Y2O3, O migration by the vacancy mechanism, bixbyite, charge +2
functional: CCSD(T) embedded in RPA+
remark: not checked against measurements
migration barrier for the third-shortest hop (3.12 Å): 0.58 eV

monoclinic LaY3Se6 (space group P2_1/m, monoclinic), lanthanum vacancy diffusion, ion charge: 3, path: the easiest
functional: HSE06 on a learned potential's paths
migration barrier: 1.43 eV